## β-Ga2O3 (space group C2/m), N on O's site next to interstitial H
DFT-HSE06 results
remark: shallow levels aren't counted
lowest charge at which the defect is stable: 0 e

## monoclinic zirconia, Ta substitutional on Zr next to a C substitutional on O
DFT-HSE06 results
remark: shallow levels aren't counted
lowest charge at which the defect is stable: -1 e